Calculated properties

Compound & Space group & System & Theory & Film RI at 365 nm & k$_{film}$(365 nm) \\
\hline
half-Heusler MgPdSb & F-43m & gap: HSE06, wavelength: 365, period: 100, width: 30, height: 200 & r2SCAN, with independent particles & 3.53 & 2.09 \\
NbP$_2$ & C2/m & gap: HSE06, wavelength: 365, period: 100, width: 30, height: 150 & PBEsol, with independent particles & 4.16 & 2.50 \\
A-site-ordered perovskite Fe$_4$Cu$_3$SmO$_{12}$ & - & gap: HSE06, wavelength: 365, period: 100, width: 30, height: 150 & r2SCAN+U with the gap of HSE06, with independent particles & 2.17 & 0.81 \\